Calculations on Hg on Se's site in MgHg2Se3 (Imm2) (site 4d at 0 0.16 0.25) with r2SCAN+rVV10 with HSE06 band edges yield an ε(+/2+) − E$_{v}$ of 0.95 eV, an E$_{c}$ − ε(+/2+) of 0.02 eV, an ε(0/+) − E$_{v}$ of 0.96 eV and an E$_{c}$ − ε(0/+) of 0.01 eV.
With r2SCAN, we obtain for 10H-SiC (P3m1) a theoretical smallest direct gap of 3.54 eV. In experiments on SiC (3C, F-43m), the smallest direct gap is 5.8 eV (X5v-X1c critical point transition, assigned with band calculation, reflectivity).
With HSE06, we obtain for Sn$_{2}$Ca$_{2}$SrBa (Pmn2$_{1}$) a frequency of the highest optical mode at Γ in the computed cell of 178.9 cm⁻¹ and an enthalpy of mixing ΔH$_{mix}$ from the Pnma end members BaCaSn and SrCaSn of 3.127 meV atom⁻¹.
Calculations on Ba3Fe2Sn7 (Cmmm) with r2SCAN yield a net magnetic moment μ of 0.00 μ_B/atom.
Calculations on ThCaK$_{2}$Se$_{4}$ (P2/m) with r2SCAN+rVV10 yield a formation energy from the elements of -1.97 eV per atom.
Calculations on a neutral carbon vacancy (VC) in AuZr$_{2}$C (P6$_{3}$/mmc) (32 atoms per supercell, pure elements as reference) with PBEsol yield a formation enthalpy of 2.36 eV.
Calculations on EuRaBr$_{4}$ (C2/c) with r2SCAN+rVV10 yield a CBM effective mass of 0.96 mₑ.
With r2SCAN+rVV10, we obtain for the tetragonal titanium trialuminide (112)/rutile-type ruthenium dioxide (100) interface a work per unit area to separate the interface into two free surfaces of 4.62 J/m², a minimum interfacial distance of 1.76 Å and a work function of TiAl$_{3}$ minus that of RuO$_{2}$ of -1.60 eV.
With r2SCAN+rVV10, we obtain for amorphous Zr42Hf25Ti25Ta8 oxide (remark: a learned potential made the glass) a specific heat capacity in the harmonic approximation at 100 K of 0.154 kJ/(kg K), a specific heat capacity in the harmonic approximation at 150 K of 0.241 kJ/(kg K), a specific heat capacity in the harmonic approximation at 200 K of 0.309 kJ/(kg K), a specific heat capacity in the harmonic approximation at 250 K of 0.360 kJ/(kg K), a specific heat capacity in the harmonic approximation at room temperature of 0.398 kJ/(kg K) and a specific heat capacity in the harmonic approximation at 400 K of 0.446 kJ/(kg K).
With r2SCAN, we obtain for Sr5Ge2Sb (I4/mcm) a germanium electric field gradient (V$_{zz}$) of 14.2 ×10²¹ V/m², a (V$_{xx}$ − V$_{yy}$)/V$_{zz}$ at the Ge site of 0.15, an absolute value of the nuclear quadrupole coupling constant of germanium of 67.5 MHz, a highest Ge NQR frequency of 11.2 MHz, an antimony electric field gradient (V$_{zz}$) of 4.76 ×10²¹ V/m² and a (V$_{xx}$ − V$_{yy}$)/V$_{zz}$ at the Sb site of 0.00.
Calculations on Pt$_{2}$SrBa$_{2}$ (P4/mbm) with r2SCAN yield an absorptive part of the interband relative permittivity at 3 eV of 10 and an absorptive part of the interband relative permittivity at 5 eV of 5.6.
With WC, we obtain for substitutional lanthanum on the barium site (LaBa) in CaBa$_{2}$S$_{3}$ (P$\bar{3}$m1) (25% La-doped) (remark: doubtful) a cell spin magnetic moment of 0.000 μB and a largest on-site spin moment of 0.000 μB.
Calculations on Eu$_{2}$HFCl$_{2}$ (P$\bar{4}$m2) ((1+1) SL) with HSEsol yield a net magnetic moment μ of 2.33 μ_B/atom.
With r2SCAN+rVV10 shifted to the HSE06 gap, we obtain for Os$_{2}$K$_{4}$OCl$_{10}$ (I4/mmm) a long-wavelength limit of the optical refractive index n$_{∞}$ of 2.24, a high-frequency relative permittivity of 5.03, a birefringence in the long-wavelength limit of 1.014, a refractive-index anisotropy at 589 nm of 4.937 and a lowest photon energy with direct absorption coefficient α$_{dir}$ ≥ 1 μm⁻¹ of 1.95 eV.
With PET-OMat-S (machine-learned potential), we obtain for Li2 P1 Rb1 Se4 (I-42m) a stiffness matrix element C44 of 11.03 GPa, a frequency of the highest optical mode at Γ in the computed cell of 405.9 cm⁻¹, a ν$_{VRH}$ of 0.282, a polycrystalline longitudinal sound velocity of 3.321 km s⁻¹, a transverse wave speed c$_{T}$ in a polycrystalline solid of 1.829 km s⁻¹ and a Debye temperature from elastic constants of 203.1 K.
Calculations on dicobalt silicide deposited on silicon(110) with r2SCAN with HSE06 band edges yield an n-type barrier height of 0.582 eV and a p-type barrier height of 0.537 eV.